r²SCAN run on B2 HfCo finished: largest atomic magnetic moment = 1.44 μ_B, magnetization = 0.35 T, abs(P(E_F)) = 63 %, E(lowest non-FM order) − E(FM) = 104.7 meV per magnetic atom
r2SCAN+U run on Fe3 Mg1 Mn2 O8 [Cm] finished: largest atomic magnetic moment = 4.13 μ_B, magnetization = 1.07 T, E(lowest non-FM order) − E(FM) = -139 meV per magnetic atom
r²SCAN run on Cr4 S8 Tl1 V1 [Cm] (remark: the magnetic order is undecided) finished: largest atomic magnetic moment = 2.77 μ_B, magnetization = 0.00 T, E(lowest non-FM order) − E(FM) = -8 meV per magnetic atom
r²SCAN run on Ac1 La1 Ni1 O4 [I4mm] finished: largest atomic magnetic moment = 1.51 μ_B, magnetization = 0.00 T, E(lowest non-FM order) − E(FM) = -179 meV per magnetic atom
r²SCAN run on TcO(SO4)·H2O [C2/m] finished: largest atomic magnetic moment = 1.47 μ_B, magnetization = 0.29 T